When (C6H16O2N4)F2 in P2_1/c (gap: G0W0) is calculated with derived from HSE06+D3, and from the Bethe-Salpeter equation (on r²SCAN's bands, from G0W0's gap), with any spin-orbit correction, the photon energy of the first bright exciton, with its try's spin-orbit shift is 5.82 eV.